First-principles data

compound, symmetry, case, theory, remark, result
FrHCl6, C2/m, -, r²SCAN+rVV10, -, average QTAIM atomic volume of Fr 42.1 Å^3; average QTAIM atomic volume of H 2.4 Å^3; average QTAIM atomic volume of Cl 30.0 Å^3
InKI3, "R-3, No. 148", -, SevenNet-l3i5 (machine-learned potential), -, lowest optical phonon frequency at Γ (imaginary shown as negative) 27.63 cm⁻¹
Zr2ZnGa, P21/m, -, r²SCAN, -, "plasma energy 3.83 eV; Fermi velocity vF (rms) 3.71 ×10⁵ m/s; electrical resistivity times electron MFP 13.5 ×10⁻¹⁶ Ω m²; ωp,min 3.04 eV; max. plasma freq. 4.43 eV; ρλ product along the best axis 10.6 ×10⁻¹⁶ Ω m²"
Zr/InP(100) metal-semiconductor junction, -, -, r²SCAN with HSE06 band edges, this method failed a lab check: a barrier's change between two contacts on one III–V crystal; this method failed a lab check: a barrier's change between two nitrides or other such compounds on Si or Ge, ΦBn 0.32 eV; ΦBp 1.02 eV
RbKCdCl4, I4mm, -, r²SCAN+rVV10, -, 3p-projected electron count per Cl site in the occupied bands 5.7; DOS-weighted average of E − E_VBM over occupied Cl 3p states -1.12 eV
KSr4B3O9, "Ama2, No. 40", conduction-band electrons, HSE06 with spin–orbit coupling, -, maximum S²σ/τ at 300 K 3.0 ×10¹⁰ W/(m K² s); maximum S²σ/τ at 600 K 8.2 ×10¹⁰ W/(m K² s); maximum S²σ/τ at 900 K 15 ×10¹⁰ W/(m K² s)
SnBa2, "Pnma, No. 62", "(101) slab, BaSn-terminated, with Ba beneath, from the bulk band edges", r²SCAN, -, CBM depth below vacuum 2.31 eV
AlPt2Ba2, "C2/c, No. 15", -, r²SCAN, -, "hyperbolic spectral bandwidth Δ(ħω) 0.00 eV; mean ε2 over 800–2500 nm (interband only, no Drude term) 39"
IrCdLa2O6, "P21/c, No. 14", -, r²SCAN, -, formation energy per atom -2.39 eV/atom
Pu3GaRb2O12, "C2/m, No. 12", -, r²SCAN shifted to the HSE06 gap, -, theoretical excess of the optical onset over the energy gap 0.00 eV; lowest photon energy with direct absorption coefficient α_dir ≥ 10 μm⁻¹ 2.53 eV; α_direct at λ = 589 nm 0.00 per μm; limiting efficiency of a 0.5-micrometre-thick solar cell based on the direct absorption spectrum 13.0 %
Al3Fe14Dy2, "R-3m, No. 166", -, r²SCAN+DMFT at 600 K with a fixed double counting, 4f levels left out, DMFT luminous transmittance of a 10 nm thick metallic film 22 %; PM-phase bandgap Eg in the DMFT calculation of optical spectra 0.0 eV; ratio of DMFT to DFT optical spectral weight up to 0.5 eV 90 %; α_DMFT(λ = 5000 nm) 25.8 per μm; DMFT reflectance at 5000 nm 82 %; DMFT solar absorptance of a flat surface 35.2 %
Ga4ZnAg4, "I4/mmm, No. 139", -, r²SCAN, -, "plasma energy 6.45 eV; Fermi velocity vF (rms) 9.57 ×10⁵ m/s; electrical resistivity times electron MFP 12.4 ×10⁻¹⁶ Ω m²; ωp,min 5.68 eV; max. plasma freq. 7.77 eV; ρλ product along the best axis 9.44 ×10⁻¹⁶ Ω m²"
P63/mmc Na3Sb(10-10) on Pnma SrCaSi(001), -, -, r²SCAN+rVV10 with HSE06 band edges, -, VBO (Na3Sb relative to SrCaSi) -0.74 eV; CBO (Na3Sb relative to SrCaSi) -0.70 eV
K3NpMo2O10, P-1, -, r²SCAN, -, stiffness coefficient c44 17.9 GPa; stiffness coefficient c55 11.0 GPa; stiffness coefficient c66 14.9 GPa; stiffness coefficient c14 -2.1 GPa; stiffness coefficient c15 -4.8 GPa; stiffness coefficient c16 -0.9 GPa
TaNi2Al, Fm-3m, "(110) surface, 10.5 Å film", r²SCAN, -, mean nearest-neighbour (NN) spacing 2.488 Å; distance between the top and bottom atomic planes of the slab 8.451 Å; separation of the closest pair of atoms 2.442 Å
AgScS2, P-3m1, -, HSE06 with spin–orbit coupling, -, "a-axis Seebeck coefficient αa (undoped, T = 900 K) 26 μV K⁻¹; intrinsic Scc(900 K) 513 μV K⁻¹"
Cu3Ga3Te4Se2, C2, "F on Te's site, site 4c at 0.08 0.75 0.09", HSE06, -, transition level (1+/1−) above Ev 0.63 eV; transition level (1+/1−) below Ec 0.68 eV
IrLaCa2Ba, "P4/mmm, No. 123", -, r²SCAN+rVV10, -, electronic DOS in a window of about ±0.2 eV centered on the Fermi energy 0.749 states/eV per atom
Nb5Ga6, Cmmm, -, r²SCAN, -, theoretical E_gap 0.00 eV
Cu4La3Si4, "Immm, No. 71", -, r²SCAN, -, optical reflectivity R at 450 nm 50 %; optical reflectivity R at 550 nm 49 %; optical reflectivity R at 633 nm 48 %; optical reflectivity R at 650 nm 48 %
PO2F, "P212121, No. 19", -, r²SCAN+rVV10, -, average phonon frequency of the P atoms 637 cm⁻¹; average phonon frequency of the O atoms 531 cm⁻¹; average phonon frequency of the F atoms 387 cm⁻¹
PdPtHf4, "P4/mmm, No. 123", -, r²SCAN, -, lowest optical phonon frequency at Γ (imaginary shown as negative) 58.73 cm⁻¹
amorphous 59.5SiO2·13.1B2O3·21.4MgO·6Al2O3, -, -, r²SCAN, a learned potential made the glass, static relative permittivity 4.97
Bi2Ir2NbSc, "Pmn21, No. 31", 600 K, r²SCAN, -, phonon frequency below which 50% of the heat is carried 48 cm⁻¹; phonon frequency below which 90% of the heat is carried 89 cm⁻¹
GeV2O6, "P-1, No. 2", -, r²SCAN+U, -, bulk-to-shear modulus ratio 2.21; longitudinal wave velocity 7.14 km/s; transverse sound velocity 3.79 km/s; average speed of sound 4.24 km/s; θD 579 K; κ_min 1.7 W/m-K
o-SiP, -, conduction-band electrons, HSE06 with spin–orbit coupling, -, absolute Seebeck coefficient S(T = 300 K) at doping level N = 1e+18 cm⁻³ -570 μV K⁻¹; absolute Seebeck coefficient S(T = 300 K) at doping level N = 1e+19 cm⁻³ -373 μV K⁻¹; absolute Seebeck coefficient S(T = 300 K) at doping level N = 1e+20 cm⁻³ -189 μV K⁻¹; absolute Seebeck coefficient S(T = 300 K) at doping level N = 1e+21 cm⁻³ -57 μV K⁻¹